Q: What does r2SCANh give for BaCrS2 [No. 129]?
A: The cell volume V is 196.7 Å³, the number of formula units Z is 2 and the volume per atom is 24.59 Å³.

Task: estimate the MACE-MPA-0 (machine-learned potential) result for HfN6Ta3Zr2 [No. 25].
Answer: cell volume V (12 atoms) 137.8 Å³

Task: estimate the LDA result for LiPbRuTa [No. 216].
Answer: cell volume V 249.1 Å³, number of formula units Z 4 and volume per atom 15.57 Å³

Q: What does PBEsol give for C4Mg3Ni [No. 71]?
A: The cell volume V (Z = 2) is 168.1 Å³.

Q: What does r2SCAN+rVV10 give for I3RbSr [No. 148]?
A: The cell volume V (hexagonal axes) is 1490 Å³ and the number of atoms in the cell is 30.

Task: estimate the r2SCAN result for CsLiO4Y2 [No. 63].
Answer: cell volume V 486.4 Å³, number of formula units Z 4 and volume per atom 15.20 Å³

Q: What does r2SCAN+SOC give for AlB2InSb4 [No. 25]?
A: The cell volume V is 197.6 Å³, the number of atoms in the cell is 8 and the volume per atom is 24.70 Å³.

Task: estimate the PET-OMat-S (machine-learned potential) result for Fe3Ni2Y [No. 191].
Answer: cell volume V (6 atoms) 85.36 Å³

Task: estimate the MACE-MPA-0 (machine-learned potential) result for AgAs2 [No. 139].
Answer: cell volume V (6 atoms) 130.5 Å³

Task: estimate the r2SCAN+rVV10 result for Br4CrHg2Rb2 [No. 139].
Answer: cell volume V (18 atoms) 556.6 Å³

Task: estimate the r2SCAN result for Al5Cu4Rh [No. 123].
Answer: cell volume V (Z = 1) 130.2 Å³

Task: estimate the MACE-MPA-0 (machine-learned potential) result for Al4NP2Sb [No. 115].
Answer: cell volume V (Z = 1) 154.0 Å³

Q: What does HSE06 give for CsRbC2N2 [Pmm2]?
A: The cell volume V is 177.8 Å³ and the number of formula units Z is 1.

Q: What does r2SCAN+rVV10 give for NaSbSnTe3 [No. 156]?
A: The cell volume V (Z = 1) is 188.9 Å³ and the volume per atom is 31.48 Å³.

Q: What does PBEsol give for Cu2GeNi2SiZn4 [No. 10]?
A: The cell volume V (10 atoms) is 134.4 Å³.

Task: estimate the r2SCAN0 result for Ba3NiO9Ta2 [No. 164].
Answer: cell volume V (Z = 1) 201.0 Å³

Task: estimate the SevenNet-0 (machine-learned potential) result for TlCu2NbS4 [Ama2].
Answer: cell volume V (32 atoms) 815.2 Å³

Task: estimate the r2SCAN result for O4VW [No. 113].
Answer: cell volume V (Z = 2) 124.1 Å³ and volume per atom 10.34 Å³

Q: What does r2SCAN give for BiHo2Na3O6 [No. 12]?
A: The cell volume V (24 atoms) is 336.5 Å³.

Task: estimate the r2SCAN+rVV10 result for InTcZr2 [No. 225].
Answer: cell volume V 314.1 Å³, number of atoms in the cell 16 and volume per atom 19.63 Å³

Q: What does PBE+D3(BJ) give for Se4TaW [No. 187]?
A: The cell volume V is 122.5 Å³ and the number of atoms in the cell is 6.

Task: estimate the r2SCAN+D3(BJ) result for GeS3Zn [No. 148].
Answer: cell volume V (hexagonal axes, 30 atoms) 568.4 Å³

Q: What does r2SCAN+D4 give for 2H-WTe2 [P63/mmc]?
A: The cell volume V is 160.1 Å³ and the number of atoms in the cell is 6.

Task: estimate the r2SCAN result for CdP2Sn chalcopyrite.
Answer: cell volume V 408.3 Å³ and number of formula units Z 4

Task: estimate the r2SCAN result for Zr3Mn4Ge4 [Immm].
Answer: cell volume V 367.6 Å³ and number of atoms in the cell 22

Q: What does LDA give for Fe [No. 225] (remark: doubtful)?
A: The cell volume V is 38.59 Å³ and the number of atoms in the cell is 4.

Q: What does PBE give for K2O3Pd [No. 12]?
A: The cell volume V (Z = 4) is 350.9 Å³.

Task: estimate the HSE06 result for FeGeO3 clinopyroxene.
Answer: cell volume V 460.8 Å³ and number of atoms in the cell 40

Task: estimate the r2SCAN result for Nb2O7Sr3 [No. 139].
Answer: cell volume V (Z = 2) 335.8 Å³

Q: What does r2SCAN+rVV10 give for CsCu2LaSe4 [No. 7]?
A: The cell volume V is 404.0 Å³ and the number of formula units Z is 2.

Q: What does PBEsol give for F2H4K3Na3 [No. 8]?
A: The cell volume V is 412.8 Å³, the number of atoms in the cell is 24 and the volume per atom is 17.20 Å³.

Task: estimate the r2SCAN result for NaTlNpF6 [P-31c].
Answer: cell volume V (18 atoms) 360.5 Å³